At the PBEsol+DMFT at 600 K level, TiBr3 in R-3c (double counting: following, kelvin: 600) shows a share of the density of states projected onto magnetic ions at the poorer gap edge in dynamical mean-field theory (0 if there is no gap or a wide band sets it) of 0.0 %.
At the PBEsol+DMFT at 600 K with a fixed double counting level, KLa₂V₃O₉ in C2/m, #12 (double counting: fixed, kelvin: 600) shows a share of the density of states projected onto magnetic ions at the poorer gap edge in dynamical mean-field theory (0 if there is no gap or a wide band sets it) of 0.0 %.
At the PBEsol+DMFT at 600 K with a fixed double counting level, MnBe2 in P63/mmc (double counting: fixed, kelvin: 600) shows a share of the density of states projected onto magnetic ions at the poorer gap edge in dynamical mean-field theory (0 if there is no gap or a wide band sets it) of 0.0 %.
At the PBEsol+DMFT at 600 K level, cobalt(III) fluoride (CoF₃) in C2/c, #15 (double counting: following, kelvin: 600) shows a share of the density of states projected onto magnetic ions at the poorer gap edge in dynamical mean-field theory (0 if there is no gap or a wide band sets it) of 83 %.
At the PBEsol+DMFT at 600 K with U = 7.3 eV level, BeMnF₄ in I4₁/amd, #141 (u: 7.3, double counting: following, kelvin: 600) shows a share of the density of states projected onto magnetic ions at the poorer gap edge in dynamical mean-field theory (0 if there is no gap or a wide band sets it) of 0.0 %.
At the PBEsol+DMFT at 600 K level, CsCo₂O₆ in Fd3̄m, #227 (double counting: following, kelvin: 600) shows a share of the density of states projected onto magnetic ions at the poorer gap edge in dynamical mean-field theory (0 if there is no gap or a wide band sets it) of 0.0 %.
At the PBEsol+DMFT at 600 K level, Ba₂Fe₂OSe₂F₂ in I4/mmm, #139 (double counting: following, kelvin: 600) shows a share of the density of states projected onto magnetic ions at the poorer gap edge in dynamical mean-field theory (0 if there is no gap or a wide band sets it) of 32 %.
According to PBEsol+DMFT at 600 K with a fixed double counting, Ni₉Bi in P3̄, #147 (double counting: fixed, kelvin: 600) has a share of the density of states projected onto magnetic ions at the poorer gap edge in dynamical mean-field theory (0 if there is no gap or a wide band sets it) of 0.0 %.
At the PBEsol+DMFT at 600 K level, cubic perovskite barium ruthenium trioxide in Pm3̄m, #221 (double counting: following, kelvin: 600) shows a share of the density of states projected onto magnetic ions at the poorer gap edge in dynamical mean-field theory (0 if there is no gap or a wide band sets it) of 0.0 %.
According to PBEsol+DMFT at 600 K, CoRh₂Se₄ in Fd3̄m, #227 (double counting: following, kelvin: 600) has a share of the density of states projected onto magnetic ions at the poorer gap edge in dynamical mean-field theory (0 if there is no gap or a wide band sets it) of 11 %.
At the PBEsol+DMFT at 600 K with a fixed double counting level, LiNiPd2 in I4/mmm (double counting: fixed, kelvin: 600) shows a share of the density of states projected onto magnetic ions at the poorer gap edge in dynamical mean-field theory (0 if there is no gap or a wide band sets it) of 0.0 %.
According to PBEsol+DMFT at 600 K, KMnO2 in Pmc21 (double counting: following, kelvin: 600) has a share of the density of states projected onto magnetic ions at the poorer gap edge in dynamical mean-field theory (0 if there is no gap or a wide band sets it) of 63 %.
At the PBEsol+DMFT at 600 K with J = 0.5 eV and a fixed double counting level, LuTi2Se4 in C2/m (j: 0.5, double counting: fixed, kelvin: 600) shows a share of the density of states projected onto magnetic ions at the poorer gap edge in dynamical mean-field theory (0 if there is no gap or a wide band sets it) of 0.0 %.
According to PBEsol+DMFT at 600 K with a fixed double counting, Ni₃Cu in R3̄m, #166 (double counting: fixed, kelvin: 600) has a share of the density of states projected onto magnetic ions at the poorer gap edge in dynamical mean-field theory (0 if there is no gap or a wide band sets it) of 0.0 %.
At the PBEsol+DMFT at 600 K with a fixed double counting level, rhombohedral perovskite LaNiO₃ (double counting: fixed, kelvin: 600) shows a share of the density of states projected onto magnetic ions at the poorer gap edge in dynamical mean-field theory (0 if there is no gap or a wide band sets it) of 0.0 %.
At the PBEsol+DMFT at 600 K with a fixed double counting level, LuCo₄Au in F4̄3m, #216 (double counting: fixed, kelvin: 600) shows a share of the density of states projected onto magnetic ions at the poorer gap edge in dynamical mean-field theory (0 if there is no gap or a wide band sets it) of 0.0 % and a mean persistent Co moment (DMFT) of 0.8 Bohr magnetons.
According to PBEsol+DMFT at 600 K, lithium iron dioxide (LiFeO₂) in Pmc2₁, #26 (double counting: following, kelvin: 600) has a share of the density of states projected onto magnetic ions at the poorer gap edge in dynamical mean-field theory (0 if there is no gap or a wide band sets it) of 45 %.
At the PBEsol+DMFT at 600 K with U = 7 eV level, MgTiSeCl₃ in P3m1, #156 (u: 7.0, double counting: following, kelvin: 600) shows a share of the density of states projected onto magnetic ions at the poorer gap edge in dynamical mean-field theory (0 if there is no gap or a wide band sets it) of 0.0 %.
At the PBEsol+DMFT at 600 K level, MgMnCl4 in P2/m (double counting: following, kelvin: 600) shows a share of the density of states projected onto magnetic ions at the poorer gap edge in dynamical mean-field theory (0 if there is no gap or a wide band sets it) of 53 % and a mean persistent Mn moment (DMFT) of 4.9 Bohr magnetons.
According to PBEsol+DMFT at 600 K, BeMnCl₄ in Pc, #7 (double counting: following, kelvin: 600) has a share of the density of states projected onto magnetic ions at the poorer gap edge in dynamical mean-field theory (0 if there is no gap or a wide band sets it) of 46 % and a mean persistent Mn moment (DMFT) of 4.9 Bohr magnetons.
At the PBEsol+DMFT at 600 K level, α-trimanganese tetroxide (double counting: following, kelvin: 600) shows a share of the density of states projected onto magnetic ions at the poorer gap edge in dynamical mean-field theory (0 if there is no gap or a wide band sets it) of 68 % and a mean persistent Mn moment (DMFT) of 4.2 Bohr magnetons.
According to PBEsol+DMFT at 600 K with a fixed double counting, NiTi₂S₄ in C2/m, #12 has a share of the density of states projected onto magnetic ions at the poorer gap edge in dynamical mean-field theory (0 if there is no gap or a wide band sets it) of 0.0 %.
According to PBEsol+DMFT at 600 K with a fixed double counting, LaFe₂P₂ in I4/mmm, #139 (double counting: fixed, kelvin: 600) has a share of the density of states projected onto magnetic ions at the poorer gap edge in dynamical mean-field theory (0 if there is no gap or a wide band sets it) of 0.0 %.
At the PBEsol+DMFT at 600 K level, strontium chromite (SrCrO₃) in P4/mmm, #123 (double counting: following, kelvin: 600) shows a share of the density of states projected onto magnetic ions at the poorer gap edge in dynamical mean-field theory (0 if there is no gap or a wide band sets it) of 0.0 %.
At the PBEsol+DMFT at 600 K with a fixed double counting level, Mn₄Co₄N in I4/mmm, #139 (double counting: fixed, kelvin: 600) shows a share of the density of states projected onto magnetic ions at the poorer gap edge in dynamical mean-field theory (0 if there is no gap or a wide band sets it) of 0.0 %.
At the PBEsol+DMFT at 600 K with U = 9 eV level, scheelite-type terbium chromate(V) (u: 9.0, double counting: following, kelvin: 600) (remark: 4f levels left out) shows a share of the density of states projected onto magnetic ions at the poorer gap edge in dynamical mean-field theory (0 if there is no gap or a wide band sets it) of 0.0 %.
At the PBEsol+DMFT at 600 K with J = 0.9 eV level, Li₂MnO₂ in Immm, #71 (j: 0.9, double counting: following, kelvin: 600) shows a share of the density of states projected onto magnetic ions at the poorer gap edge in dynamical mean-field theory (0 if there is no gap or a wide band sets it) of 25 %.
At the PBEsol+DMFT at 600 K level, ilmenite-type cobalt metatitanate shows a share of the density of states projected onto magnetic ions at the poorer gap edge in dynamical mean-field theory (0 if there is no gap or a wide band sets it) of 2 % and a mean persistent Co moment (DMFT) of 2.9 Bohr magnetons.
At the PBEsol+DMFT at 600 K level, RuVO₅ in C2/c, #15 (double counting: following, kelvin: 600) shows a share of the density of states projected onto magnetic ions at the poorer gap edge in dynamical mean-field theory (0 if there is no gap or a wide band sets it) of 0.0 %.